First-principles data

1. indium chromium zirconium selenide In2CrZr2Se6 (No. 12): r2SCAN+rVV10 shifted to the HSE06 gap long-wavelength limit of the optical refractive index n∞ 3.90, optical dielectric constant 15.2, n(589 nm) 3.78, birefringence in the long-wavelength limit 0.694, birefringence value (Δn) at λ = 589 nm 0.237, photon energy at which the direct absorption coefficient reaches 1 μm⁻¹ 0.72 eV
2. Mg2AuZn3 (R-3m): AM05 formation energy from the elements -0.27 eV per atom
3. intermetallic YScAuAg (No. 99): DFT-PBEsol formation energy from the elements -0.59 eV per atom
4. Ti3Co2Cu (P4/mmm): EAM (force field) isotropic shear modulus μ (Hill approximation) 31.38 GPa, VRH-averaged elastic modulus E 86.79 GPa, C11 131.7 GPa, C12 117.7 GPa, C13 121.3 GPa, C33 126.0 GPa
5. Ga2BaP2O7 (No. 155): SevenNet-l3i5 (machine-learned potential) (remark: without LO-TO splitting) highest optical phonon frequency at Γ 944 cm-1
6. TeSe2 (No. 166), Te interstitial (Te_i): DD-RSH-CAM (remark: further charges may be stable) (+4/+3) transition level above the valence band 0.32 eV, (+4/+3) transition level below the conduction band 0.02 eV, (+3/+2) triple donor level above the valence band 0.34 eV, (+3/+2) triple donor level below the conduction band 0.00 eV, (+2/+1) double donor level above the valence band 0.34 eV, (+2/+1) double donor level below the conduction band 0.00 eV
7. intermetallic Co5Pd3 (No. 123): DFT (r2SCAN) ρ 10.18 g cm⁻³, energy relative to competing phases 10 meV/atom, E_coh 4.50 eV per atom
8. CdCu2SiSe3S (No. 8), conduction electrons: r2SCAN + spin-orbit coupling (remark: The undoped crystal's own electrons and holes change the coefficient by 10 μV/K or more up to 10¹⁸ per cm³ at 900 K, and the second set's often at heavier doping and lower temperature too. Those values hang on the gap, and on giving electrons and holes the same relaxation time. r2SCAN usually makes a gap too narrow. HSE06 gives these bands a gap of 1.64 eV) Seebeck coefficient S at T = 600 K and doping concentration 1e+18 cm⁻³ -339 μV K⁻¹, Seebeck coefficient S at T = 600 K and doping concentration 1e+19 cm⁻³ -160 μV K⁻¹, Seebeck coefficient S at T = 600 K and doping concentration 1e+20 cm⁻³ -56 μV K⁻¹
9. Ca8PN4 (No. 216): DFT (r2SCAN) elastic tensor component C11 58.6 GPa, elastic tensor component C12 49.2 GPa, elastic tensor component C44 21.5 GPa
10. PdTeO3 (C2/m): r2SCAN+rVV10 electron density-of-states effective mass 4.4 m_0, conduction-band effective DOS at 300 K 2.3e+20 per cm³, ΔE to next CB 0.10 eV, mh 1.9 m_0, hole DOS effective mass 5.3 m_0, effective density of states in the valence band at 300 K 3.1e+20 per cm³
11. HfZrPd3Ag (Imm2): DFT-PBEsol bulk modulus B 165 GPa
12. Sr2VO4 (Pna21): r2SCAN+U highest spin moment in any atom-centred sphere 0.72 μB, average spin splitting in the highest 1 eV of occupied states 0.001 eV, average spin splitting within 1 eV above the conduction band minimum 0.003 eV, stabilization energy of the best altermagnetic state over the best competing magnetic state 0.2 meV per magnetic atom
13. YbPO4 (I41/amd), at 600 K: DFT (r2SCAN) third-order force as a percentage of the second-order force for classical thermal displacements 18, percent 4-phonon contribution to τ⁻¹ of heat-carrying phonons 12, percentage of lattice thermal conductivity from wave-like tunnelling 6
14. yttrium platinum germanide Y4PtGe8 (No. 25): DFT (r2SCAN) ħω_p (intraband, unscreened) 4.15 eV, lowest unscreened intraband plasma energy over electric-field directions 2.03 eV, position of the lowest plasmon resonance 15.57 eV, solar absorptance at zero transmittance 43 %, VLT (10 nm film) 25 %, hyperbolic bandwidth 0.00 eV
15. ZrMg2Ga (I4/mmm), on the lattice of ZrIn2Ga: DFT-PBEsol lowest Γ-point phonon frequency excluding acoustic modes (imaginary reported as negative) 109.5 cm-1
16. 1L-arsenene supported on Bi (0001): r2SCAN+rVV10 unrelaxed work of separation W_sep 0.314 J m⁻², interfacial spacing 3.069 angstrom, work function Φ of the contact 4.014 eV, vacuum level shift on adding the 2D layer 0.112 eV
17. CaCO3 (No. 14): DFT-PBEsol ρ 3.44 g cm⁻³, energy relative to competing phases 240 meV/atom; vs experiment: CaCO3 (calcite, R-3c): density = 2.71 g/cm³ (298 K)
18. Sr4OBr6 (P63mc), at 300 K: r2SCAN+rVV10 frequency ω at which the normalized cumulative κL reaches 50% 28 cm-1, frequency ω at which the normalized cumulative κL reaches 90% 108 cm-1
19. polar orthorhombic HfO2 (No. 29), substitutional Ru on the Hf site (Ru_Hf): hybrid DFT (HSE06) (-1/-2) double acceptor level above the valence band 3.84 eV, (-1/-2) double acceptor level below the conduction band 2.25 eV, (-2/-4) transition level above the valence band 4.81 eV, (-2/-4) transition level below the conduction band 1.27 eV
20. intermetallic YFe5Al7 (No. 44): DFT (r2SCAN) net magnetic moment μ 0.81 μ_B/atom; vs experiment: YFe5Al7 (I4/mmm): saturation moment per atom = 0.446 μB (iron magnetization per formula unit)
21. molybdenum phosphide MoP, slab model of the (110) surface, about 8 Å thick, with As for the outermost P: hybrid DFT (HSE06) computed bandgap energy 0.00 eV
22. intermetallic CaPt2Zn5 (No. 71): DFT (r2SCAN) hyperbolic bandwidth 0.00 eV, average interband dielectric loss factor ε″ over the 800–2500 nm band 44
23. iron aluminum silicide Fe3Al2Si (No. 164), -1% biaxial strain in the (0001) plane: SevenNet-l3i5 (machine-learned potential) volume 11.1 Å3/atom
24. intermetallic CaAl (No. 63): DFT (r2SCAN) worst-axis ρ0λ 26.2 ×10⁻¹⁶ Ω m²